Simulation summary

According to r²SCAN, Sr2Ag5Zn4 (Fmmm) has an interband ε_2 at 0.5 eV of 128, an interband ε_2 at 0.75 eV of 72, an interband ε_2 at 1 eV of 43, an interband ε_2 at 1.25 eV of 25, an interband ε_2 at 1.5 eV of 16 and an interband ε_2 at 2 eV of 8.9.
According to r²SCAN, Sc8Ru2Pt (Imm2, orthorhombic) has a ΔE_f of -0.54 eV per atom.
At the r²SCAN level, UNbB4 (P6/mmm, hexagonal) shows a maximum ρλ over the transport axes of 34.2 ×10⁻¹⁶ Ω m².
According to r2SCAN+rVV10, Tl2SrUSe4 (P2/m) has a hole effective mass along the b axis of 0.78 mₑ and a hole effective mass along a of 9.0 mₑ.
At the SCAN+rVV10 level, GaAl3Sb4 (R3m, rhombohedral) shows a calculated direct band gap of 0.715 eV.
According to r²SCAN, the (001) surface of RuZn3 (I4/mmm) (ending in half a plane of Zn over Zn) has a local magnetic moment of the topmost Ru atoms of 0.70 μB.
At the r²SCAN level, SrHg2Sn2 (C2/m, monoclinic) (remark: metallic, and in good metals electrons carry most of the heat) shows a bulk-to-shear modulus ratio of 2.04, a compressional wave velocity of 2.90 km s⁻¹, a transverse speed of sound of 1.58 km s⁻¹, an average sound velocity of 1.76 km s⁻¹, a Debye temperature of 172 K and a minimum lattice thermal conductivity of 0.36 W/m-K.
According to HSE06+SOC, negative charge carriers (e⁻) in γ-P3N5 has a largest ratio of power factor to scattering time at 300 K of 13 ×10¹⁰ W/(m K² s), a largest ratio of power factor to scattering time at 600 K of 24 ×10¹⁰ W/(m K² s) and a largest ratio of power factor to scattering time at 900 K of 35 ×10¹⁰ W/(m K² s).
At the PBEsol+DMFT level, YTi2Ir2 (I4/mmm, tetragonal) shows a largest lasting magnetic moment of any d shell in the paramagnetic regime of 0.122 μB, a largest unscreened (instantaneous) d-shell local moment of 1.583 μB and a m*/m_band of 1.087.
At the r²SCAN level, CoNiIn6 (P4/mmm) (remark: doubtful) shows a ΔE_f of 0.07 eV per atom.
At the r²SCAN level, CaTi2Ir3 (P4/mmm, tetragonal) shows a stiffness coefficient c11 of 280 GPa, a stiffness coefficient c12 of 72.7 GPa, a stiffness coefficient c13 of 102 GPa, a stiffness coefficient c33 of 278 GPa, a stiffness coefficient c44 of 63.5 GPa and a stiffness coefficient c66 of 75.1 GPa.
At the rev-vdW-DF2 level, InSiTe3 (P-31m, trigonal) shows a single-layer E_vac − E_VBM (E_vac − E_F for a metal) of 5.396 eV, an areal magnetization of an isolated monolayer of 0 μB per nm², a calculated difference between the minimum direct gap and the fundamental band gap of the freestanding monolayer of 0.04 eV and a calculated bulk-to-monolayer band-gap widening of 0.60 eV.
According to self-consistent phonons (a learned potential corrected by r2SCAN, on DFT's structure as the potential relaxed it when warm), BaAgBiSe3 (Cmcm, orthorhombic) (temperature: 300) has a lowest static mode wavenumber in the superlattice at 300 K from SCPH using an r2SCAN-corrected machine-learned force field of -23 cm-1, a lowest static phonon frequency among unit-cell-doubling modes at 300 K from SCPH using an r²SCAN-corrected interatomic potential of -23 cm-1, a static ω(Γ) of the lowest optical branch at T = 300 K (SCPH, ML potential corrected to r2SCAN) of -11 cm-1, a static ω of the lowest optical phonon at Γ (if polar, T = 300 K, SCPH, r²SCAN-corrected ML potential) of -11 cm-1, an anharmonicity measure σ including zero-point motion at 300 K from SCPH with an r2SCAN-corrected potential of 0.38 and a degree of anharmonicity σ at 300 K from SCPH with a machine-learned potential corrected to r2SCAN, neglecting zero-point vibrations of 0.38.
According to r2SCAN+rVV10 with HSE06 band edges, a Cmcm NaAlF4(010)/Fm-3m K2S(110) stack has a valence band offset ΔE_v (positive if lower in K2S) of -5.50 eV and a conduction band offset ΔE_c (positive if lower in K2S) of 0.43 eV.
At the HSE06+D3 level, Mo3S4Se2 (Cm, monoclinic) (under biaxial strain of +3% in the (001) plane) shows a calculated electronic band gap of 1.42 eV.
According to r2SCAN+rVV10, Sn-119 Mossbauer data on Pb5SnSe6 (C2/m, monoclinic) has a Sn IS vs. CaSnO3 or SnO2 of 3.78 mm/s, a nuclear quadrupole splitting of Sn of -0.01 mm/s, an electric field gradient V_zz at Sn of 0.163 ×10²¹ V/m² and a (V_xx − V_yy)/V_zz at the Sn site of 0.11.